Simulation summary

Hg$_{3}$MgSe$_{4}$ (No. 215), antisite Se on the Hg sublattice (Se$_{Hg}$), in the growth regime where the defect forms most readily by r2SCAN+rVV10 with HSE06 band edges => E$_{f}$(q = +2, E$_{F}$ = E$_{VBM}$) 0.83 eV, E$_{f}$(q = +1, E$_{F}$ = E$_{VBM}$) 1.12 eV, E$_{f}$(q = 0, E$_{F}$ = E$_{VBM}$) 1.48 eV, E$_{f}$(q = -1, E$_{F}$ = E$_{VBM}$) 2.56 eV, E$_{f}$(q = -2, E$_{F}$ = E$_{VBM}$) 3.60 eV
Mg2SiO4 (Cmc21), interstitial H, in the growth that favours it most by r2SCAN with HSE06 band edges => E$_{f}$(q = +1, E$_{F}$ = E$_{VBM}$) -1.69 eV, E$_{f}$(q = -1, E$_{F}$ = E$_{VBM}$) 7.17 eV
HgMgP$_{4}$Si$_{2}$ (No. 82), substitutional Co on the Mg site (Co$_{Mg}$), in the growth regime where the defect forms most readily by r2SCAN with HSE06 band edges => E$_{f}$(q = +3, E$_{F}$ = E$_{VBM}$) 1.74 eV, E$_{f}$(q = +2, E$_{F}$ = E$_{VBM}$) 1.52 eV, E$_{f}$(q = +1, E$_{F}$ = E$_{VBM}$) 1.20 eV, E$_{f}$(q = 0, E$_{F}$ = E$_{VBM}$) 1.50 eV, E$_{f}$(q = -1, E$_{F}$ = E$_{VBM}$) 3.00 eV, E$_{f}$(q = -2, E$_{F}$ = E$_{VBM}$) 5.57 eV
B-tantalum(V) oxide, substitutional La on the Ta site (La$_{Ta}$), in the growth regime where the defect forms most readily by r2SCAN with HSE06 band edges => E$_{f}$(q = +2, E$_{F}$ = E$_{VBM}$) 2.75 eV, E$_{f}$(q = +1, E$_{F}$ = E$_{VBM}$) 4.36 eV, E$_{f}$(q = 0, E$_{F}$ = E$_{VBM}$) 5.05 eV, E$_{f}$(q = -1, E$_{F}$ = E$_{VBM}$) 6.98 eV
Cd2ZnS3 (Imm2), Zn on Cd's site, in the growth that favours it most by r2SCAN with HSE06 band edges => E$_{f}$(q = +2, E$_{F}$ = E$_{VBM}$) 0.92 eV, E$_{f}$(q = 0, E$_{F}$ = E$_{VBM}$) 0.05 eV
AgAlMg$_{2}$Se$_{4}$ (No. 121), H in an interstitial position (H$_{i}$), in the growth regime where the defect forms most readily by r2SCAN+rVV10 with HSE06 band edges (remark: further charges may be stable) => E$_{f}$(q = +1, E$_{F}$ = E$_{VBM}$) 0.31 eV, E$_{f}$(q = -1, E$_{F}$ = E$_{VBM}$) 3.62 eV
Na2HgO2 (I4/mmm), Cl on O's site, in the growth that favours it most by r2SCAN with HSE06 band edges => E$_{f}$(q = +1, E$_{F}$ = E$_{VBM}$) 0.42 eV, E$_{f}$(q = 0, E$_{F}$ = E$_{VBM}$) 2.30 eV, E$_{f}$(q = -1, E$_{F}$ = E$_{VBM}$) 4.71 eV
Be$_{2}$K$_{2}$Na$_{4}$O$_{5}$ (No. 136), substitutional Mg on the Na site (Mg$_{Na}$), Wyckoff site 4e at 0, 0, 0.23, growth conditions giving the lowest defect formation energy by r2SCAN with HSE06 band edges (remark: further charges may be stable) => E$_{f}$(q = +1, E$_{F}$ = E$_{VBM}$) -2.16 eV, E$_{f}$(q = 0, E$_{F}$ = E$_{VBM}$) 1.85 eV
AsRuTe (No. 14), H in an interstitial position (H$_{i}$), in the growth regime where the defect forms most readily by r2SCAN with HSE06 band edges => E$_{f}$(q = +1, E$_{F}$ = E$_{VBM}$) 0.66 eV, E$_{f}$(q = 0, E$_{F}$ = E$_{VBM}$) 2.28 eV, E$_{f}$(q = -1, E$_{F}$ = E$_{VBM}$) 3.96 eV
bixbyite dysprosium(III) oxide, Li in an interstitial position (Li$_{i}$), in the growth regime where the defect forms most readily by r2SCAN with HSE06 band edges (remark: further charges may be stable) => E$_{f}$(q = +1, E$_{F}$ = E$_{VBM}$) -3.67 eV, E$_{f}$(q = -1, E$_{F}$ = E$_{VBM}$) 6.74 eV
La3ONS2 (C2/m), Pr on La's site, site 4i at 0.2 0 0.67, in the growth that favours it most by r2SCAN with HSE06 band edges => E$_{f}$(q = 0, E$_{F}$ = E$_{VBM}$) -0.04 eV, E$_{f}$(q = -1, E$_{F}$ = E$_{VBM}$) 3.18 eV, E$_{f}$(q = -2, E$_{F}$ = E$_{VBM}$) 6.55 eV
CuHoS$_{2}$ (No. 62), substitutional F on the S site (F$_{S}$), Wyckoff position 4c at (0.3, 0.25, 0.26), growth conditions giving the defect its lowest formation energy by r2SCAN with HSE06 band edges => E$_{f}$(q = +1, E$_{F}$ = E$_{VBM}$) 0.26 eV, E$_{f}$(q = 0, E$_{F}$ = E$_{VBM}$) 2.76 eV, E$_{f}$(q = -1, E$_{F}$ = E$_{VBM}$) 4.88 eV
BKNa$_{2}$O$_{3}$ (No. 59), substitutional N on the O site (N$_{O}$), Wyckoff 4f, x = 0.54, y = 0.25, z = 0.66, most favourable chemical potentials for this defect by r2SCAN with HSE06 band edges => E$_{f}$(q = +1, E$_{F}$ = E$_{VBM}$) 1.43 eV, E$_{f}$(q = 0, E$_{F}$ = E$_{VBM}$) 1.44 eV, E$_{f}$(q = -1, E$_{F}$ = E$_{VBM}$) 4.60 eV
ZrCuSiAs-type LaZnAsO (P4/nmm), C on As's site, in the growth that favours it most by r2SCAN with HSE06 band edges (remark: further charges may be stable) => E$_{f}$(q = 0, E$_{F}$ = E$_{VBM}$) 2.87 eV, E$_{f}$(q = -1, E$_{F}$ = E$_{VBM}$) 3.16 eV
BaAgTeF (P4/nmm), Te vacancy, in the growth that favours it most by r2SCAN+rVV10 with HSE06 band edges => E$_{f}$(q = +2, E$_{F}$ = E$_{VBM}$) 1.20 eV, E$_{f}$(q = +1, E$_{F}$ = E$_{VBM}$) 1.49 eV, E$_{f}$(q = 0, E$_{F}$ = E$_{VBM}$) 1.86 eV, E$_{f}$(q = -1, E$_{F}$ = E$_{VBM}$) 3.95 eV, E$_{f}$(q = -2, E$_{F}$ = E$_{VBM}$) 6.16 eV, E$_{f}$(q = -3, E$_{F}$ = E$_{VBM}$) 8.88 eV
BaS$_{4}$Tb$_{2}$ (No. 62), missing Tb atom (v$_{Tb}$), Wyckoff position 4c at (0.07, 0.25, 0.39), growth conditions giving the defect its lowest formation energy by r2SCAN+rVV10 with HSE06 band edges (remark: further charges may be stable) => E$_{f}$(q = +3, E$_{F}$ = E$_{VBM}$) 1.85 eV, E$_{f}$(q = +2, E$_{F}$ = E$_{VBM}$) 2.13 eV, E$_{f}$(q = +1, E$_{F}$ = E$_{VBM}$) 2.24 eV, E$_{f}$(q = 0, E$_{F}$ = E$_{VBM}$) 3.46 eV, E$_{f}$(q = -1, E$_{F}$ = E$_{VBM}$) 3.98 eV, E$_{f}$(q = -2, E$_{F}$ = E$_{VBM}$) 5.16 eV
wollastonite-type calcium metagermanate, missing O atom (v$_{O}$), 2i site, fractional coordinates 0.26, 0.32, 0.27, growth regime where this defect forms most readily by r2SCAN with HSE06 band edges (remark: further charges may be stable) => E$_{f}$(q = +2, E$_{F}$ = E$_{VBM}$) -2.54 eV, E$_{f}$(q = +1, E$_{F}$ = E$_{VBM}$) -0.91 eV, E$_{f}$(q = 0, E$_{F}$ = E$_{VBM}$) 0.45 eV
ilmenite-type MgGeO3 (R-3), N on O's site, in the growth that favours it most by r2SCAN with HSE06 band edges (remark: further charges may be stable) => E$_{f}$(q = +2, E$_{F}$ = E$_{VBM}$) -0.06 eV, E$_{f}$(q = +1, E$_{F}$ = E$_{VBM}$) 1.93 eV, E$_{f}$(q = 0, E$_{F}$ = E$_{VBM}$) 3.28 eV, E$_{f}$(q = -1, E$_{F}$ = E$_{VBM}$) 6.29 eV
Cu$_{3}$Sb$_{4}$Tb$_{3}$ (No. 220), missing Tb atom (v$_{Tb}$), in the growth regime where the defect forms most readily by r2SCAN with HSE06 band edges => E$_{f}$(q = 0, E$_{F}$ = E$_{VBM}$) 2.24 eV, E$_{f}$(q = -1, E$_{F}$ = E$_{VBM}$) 2.26 eV, E$_{f}$(q = -2, E$_{F}$ = E$_{VBM}$) 2.31 eV, E$_{f}$(q = -3, E$_{F}$ = E$_{VBM}$) 2.43 eV
Hg$_{3}$S$_{4}$Zn (No. 215), H in an interstitial position (H$_{i}$), in the growth regime where the defect forms most readily by r2SCAN+rVV10 with HSE06 band edges => E$_{f}$(q = +1, E$_{F}$ = E$_{VBM}$) 0.14 eV, E$_{f}$(q = 0, E$_{F}$ = E$_{VBM}$) 1.18 eV
CuGaO$_{3}$SSr$_{2}$ (No. 129), substitutional N on the S site (N$_{S}$), in the growth regime where the defect forms most readily by r2SCAN with HSE06 band edges => E$_{f}$(q = -1, E$_{F}$ = E$_{VBM}$) 4.30 eV
tin(II) oxide carbodiimide (No. 56), substitutional Mn on the Sn site (Mn$_{Sn}$), chemical potential limit: equilibrium with host decomposition phases by r2SCAN with HSE06 band edges => E$_{f}$(q = -1, E$_{F}$ = E$_{VBM}$) 2.44 eV
chalcopyrite-type zinc silicon diphosphide, missing Zn atom (v$_{Zn}$), in the growth regime where the defect forms most readily by r2SCAN with HSE06 band edges => E$_{f}$(q = -1, E$_{F}$ = E$_{VBM}$) 2.99 eV, E$_{f}$(q = -2, E$_{F}$ = E$_{VBM}$) 3.76 eV
BiZn2VO6 (P-1), Cr on Zn's site, site 2i at 0.28 0.39 0.67, in the growth that favours it most by r2SCAN with HSE06 band edges => E$_{f}$(q = +4, E$_{F}$ = E$_{VBM}$) -4.27 eV, E$_{f}$(q = +3, E$_{F}$ = E$_{VBM}$) -3.90 eV, E$_{f}$(q = +2, E$_{F}$ = E$_{VBM}$) -2.91 eV, E$_{f}$(q = +1, E$_{F}$ = E$_{VBM}$) -0.79 eV, E$_{f}$(q = 0, E$_{F}$ = E$_{VBM}$) 1.96 eV, E$_{f}$(q = -1, E$_{F}$ = E$_{VBM}$) 5.35 eV
α-aluminum trifluoride (No. 167), missing F atom (v$_{F}$), in the growth regime where the defect forms most readily by r2SCAN with HSE06 band edges => E$_{f}$(q = +1, E$_{F}$ = E$_{VBM}$) -5.23 eV, E$_{f}$(q = 0, E$_{F}$ = E$_{VBM}$) 2.11 eV, E$_{f}$(q = -1, E$_{F}$ = E$_{VBM}$) 10.12 eV
CdInPS (No. 160), substitutional Mg on the In site (Mg$_{In}$), in the growth regime where the defect forms most readily by r2SCAN+rVV10 with HSE06 band edges => E$_{f}$(q = 0, E$_{F}$ = E$_{VBM}$) 1.97 eV, E$_{f}$(q = -1, E$_{F}$ = E$_{VBM}$) 2.02 eV
B$_{6}$O$_{13}$Zn$_{4}$ (No. 217), H in an interstitial position (H$_{i}$), in the growth regime where the defect forms most readily by r2SCAN with HSE06 band edges => E$_{f}$(q = +1, E$_{F}$ = E$_{VBM}$) -1.64 eV, E$_{f}$(q = 0, E$_{F}$ = E$_{VBM}$) 3.16 eV, E$_{f}$(q = -1, E$_{F}$ = E$_{VBM}$) 6.51 eV
Be$_{2}$MgTe$_{3}$ (No. 9), missing Te atom (v$_{Te}$), Wyckoff position 4a at (0.36, 0.23, 0.63), chemical potentials most favourable to the defect by r2SCAN+rVV10 with HSE06 band edges (remark: further charges may be stable) => E$_{f}$(q = +2, E$_{F}$ = E$_{VBM}$) 0.74 eV, E$_{f}$(q = +1, E$_{F}$ = E$_{VBM}$) 1.96 eV, E$_{f}$(q = 0, E$_{F}$ = E$_{VBM}$) 3.31 eV, E$_{f}$(q = -1, E$_{F}$ = E$_{VBM}$) 5.69 eV, E$_{f}$(q = -2, E$_{F}$ = E$_{VBM}$) 8.13 eV, E$_{f}$(q = -3, E$_{F}$ = E$_{VBM}$) 11.29 eV
Ca$_{4}$O$_{9}$Ta$_{2}$ (No. 14), substitutional Ti on the Ta site (Ti$_{Ta}$), Wyckoff site 4e at 0.33, 0.51, 0.16, growth conditions giving the lowest defect formation energy by r2SCAN with HSE06 band edges => E$_{f}$(q = +2, E$_{F}$ = E$_{VBM}$) -0.73 eV, E$_{f}$(q = +1, E$_{F}$ = E$_{VBM}$) 0.19 eV, E$_{f}$(q = 0, E$_{F}$ = E$_{VBM}$) 1.60 eV, E$_{f}$(q = -1, E$_{F}$ = E$_{VBM}$) 2.77 eV, E$_{f}$(q = -2, E$_{F}$ = E$_{VBM}$) 8.08 eV
BaMgO$_{7}$Te$_{2}$ (No. 40), substitutional S on the O site (S$_{O}$), Wyckoff position 8c at (0.01, 0.14, 0.69), growth conditions giving the defect its lowest formation energy by r2SCAN with HSE06 band edges (remark: further charges may be stable) => E$_{f}$(q = +2, E$_{F}$ = E$_{VBM}$) 2.33 eV, E$_{f}$(q = +1, E$_{F}$ = E$_{VBM}$) 4.38 eV, E$_{f}$(q = 0, E$_{F}$ = E$_{VBM}$) 5.74 eV
As$_{3}$Ge$_{3}$Rb (No. 62), substitutional O on the As site (O$_{As}$), Wyckoff position 4c at (0.12, 0.25, 0.42), growth conditions giving the defect its lowest formation energy by r2SCAN+rVV10 with HSE06 band edges (remark: further charges may be stable) => E$_{f}$(q = +1, E$_{F}$ = E$_{VBM}$) 1.10 eV, E$_{f}$(q = 0, E$_{F}$ = E$_{VBM}$) 1.67 eV, E$_{f}$(q = -1, E$_{F}$ = E$_{VBM}$) 2.23 eV
BiCr$_{4}$O$_{14}$Rb (No. 14), substitutional N on the O site (N$_{O}$), Wyckoff 4e, x = 0.31, y = 0.1, z = 0.8, equilibrated with the competing phases the compound would decompose into by r2SCAN with HSE06 band edges (remark: further charges may be stable) => E$_{f}$(q = +3, E$_{F}$ = E$_{VBM}$) 0.45 eV, E$_{f}$(q = +2, E$_{F}$ = E$_{VBM}$) 2.21 eV, E$_{f}$(q = +1, E$_{F}$ = E$_{VBM}$) 3.14 eV, E$_{f}$(q = 0, E$_{F}$ = E$_{VBM}$) 5.28 eV, E$_{f}$(q = -1, E$_{F}$ = E$_{VBM}$) 6.93 eV